DFT results

Crystal & Space group & Method & Remark & Result \\
\hline
Au$_{3}$Ba$_{4}$Ge$_{20}$ & Pm$\bar{3}$n & PBE0 & - & cell volume 1273 Å³; number of atoms in the cell 54 \\
lead selenide & P6$_{3}$mc & DFT-LDA & - & cell volume 234.2 Å³; number of formula units Z 4; volume per atom 29.27 Å³ \\
AgOsO$_{4}$ & I$\bar{4}$ & DFT (PBEsol) & doubtful & cell volume 234.4 Å³; number of formula units Z 2; volume per atom 19.54 Å³ \\
InBNP & Pmm2 & r2SCAN+rVV10 & - & cell volume (Z = 2) 141.7 Å³; volume per atom 17.71 Å³ \\